Computed values

Cu₈ZnAl₂ in P1̄, triclinic
functional: DFT (r2SCAN)
ε_2^inter(0.5 eV): 55
ε_2^inter(0.75 eV): 14
ε_2^inter(1 eV): 6.3
ε_2^inter(1.25 eV): 3.9
ε_2^inter(1.5 eV): 2.9
ε_2^inter(2 eV): 2.1